First-principles data

K3Tb2SbTe6 (C2/m) / r2SCAN+rVV10 / volume of the conventional unit cell: 842.9 Å³ / number of atoms in the cell: 24
CrMgP (R3̄m) / DFT-r2SCAN / volume of the conventional unit cell (hexagonal axes, 18 atoms): 321.5 Å³
CaLaGaGe (Amm2) / DFT-PBEsol / volume of the conventional unit cell (Z = 2): 204.6 Å³ / volume per atom: 25.58 Å³
SrNi3In2 (P6/mmm) / DFT-r2SCAN / volume of the conventional unit cell: 327.4 Å³ / number of formula units Z: 3
NiCr2Se2S2 (C2/m) / DFT-r2SCAN / volume of the conventional unit cell (14 atoms): 246.4 Å³
Ga₅Ta₂ (P4/mbm) / DFT-r2SCAN / volume of the conventional unit cell: 236.7 Å³ / number of formula units Z: 2
InK₂I₅ (C2) / mBEEF / volume of the conventional unit cell (16 atoms): 817.9 Å³
ordered Ge₀.₂₅Si₀.₇₅ (P4̄m2) / DFT-PBEsol / volume of the conventional unit cell: 82.56 Å³ / number of atoms in the cell: 4
ZnTe / SCAN+rVV10 / volume of the conventional unit cell (Z = 4): 222.3 Å³ / volume per atom: 27.79 Å³
Au₂Y₃ (P4/mbm) / DFT-PBE / volume of the conventional unit cell (10 atoms): 255.3 Å³ / volume per atom: 25.53 Å³
NaKGeAs₂ (Ima2) / PET-OMAD-S+D3(BJ) (machine-learned potential) / volume of the conventional unit cell (Z = 4): 520.7 Å³
Ge₃As₂P (C2/m) / DFT-r2SCAN / volume of the conventional unit cell (24 atoms): 579.6 Å³ / volume per atom: 24.15 Å³